DFT results

With r2SCAN, we obtain for a configurationally random alloy of Y<sub>x</sub>Mg<sub>1−x</sub>B<sub>2</sub> (x = 0.25) (space group P6/mmm, hexagonal) a V/N of 10.3 Å³/atom.